Simulation summary

* ZrNi4Sn in F-43m: r²SCAN rms atomic displacement of zirconium per Cartesian direction at 0 K 0.039 Å, rms atomic displacement of nickel per Cartesian direction at 0 K 0.045 Å, rms atomic displacement of tin per Cartesian direction at 0 K 0.038 Å
* Te2 Tl1 Y1 in R-3m, #166: r2SCAN+rVV10 rms atomic displacement of thallium per Cartesian direction at 0 K 0.045 Å, rms atomic displacement of yttrium per Cartesian direction at 0 K 0.042 Å, rms atomic displacement of tellurium per Cartesian direction at 0 K 0.040 Å
* ordered W0.25Mo0.75 in R-3m, #166: r²SCAN rms atomic displacement of tungsten per Cartesian direction at 0 K 0.026 Å, rms atomic displacement of molybdenum per Cartesian direction at 0 K 0.031 Å
* Cr3 Cu1 O8 in C2/m, #12: r2SCAN+U rms atomic displacement of copper per Cartesian direction at 0 K 0.048 Å, rms atomic displacement of chromium per Cartesian direction at 0 K 0.038 Å, rms atomic displacement of oxygen per Cartesian direction at 0 K 0.059 Å